Computed values

A neutral Al vacancy (site 2 of 3) in Y4PtAl3 (space group Pmm2) (32-atom cell, from the pure elements) was studied in r2SCAN, where its defect formation enthalpy ΔHf equals 1.9 eV. The (10-1) surface of Sc6SiTe5 (space group C2/m) (ending in Sc over Sc4SiTe5) was studied in r2SCAN, where its isotropic surface stress f (tensile positive) equals 1.6 N/m. Within r2SCAN, TiFe₃ (space group P4/mmm, no. 123) is found to have a saturation magnetic polarisation Js of 1.28 T and a spin polarisation P(EF) of -52 %. Y4Al2S (space group C2/m) was studied in r2SCAN, where its elastic constant C44 equals 51.6 GPa, its elastic constant C55 equals 45.0 GPa, its elastic constant C66 equals 67.2 GPa, its elastic constant C15 equals 4.5 GPa, its elastic constant C25 equals 6.3 GPa and its elastic constant C35 equals -2.5 GPa. SrZn₅ (space group Pnma, no. 62) was studied in r2SCAN, where its interband imaginary permittivity ε″ at 0.5 eV equals 77, its interband imaginary permittivity ε″ at 0.75 eV equals 42, its interband imaginary permittivity ε″ at 1 eV equals 33, its interband imaginary permittivity ε″ at 1.25 eV equals 28, its interband imaginary permittivity ε″ at 1.5 eV equals 25 and its interband imaginary permittivity ε″ at 2 eV equals 28. Mg₂Zn (space group P6₂22, no. 180) was studied in r2SCAN, where its interband imaginary permittivity ε″ at 3 eV equals 5.1 and its interband imaginary permittivity ε″ at 5 eV equals 1.1. Within HSE06, Zr₂V₃Ru(101̄0) surface (space group P6₃/mmc, no. 194) (9.0 Å film) (remark: doubtful: it includes the strain energy of another functional's geometry) is found to have a surface energy of 2.4 J/m^2. Ge₆Se₅Te (space group C2/m, no. 12) (-3% biaxial strain in the (010) plane) was studied in PBEsol, where its volume equals 21 Å^3/atom.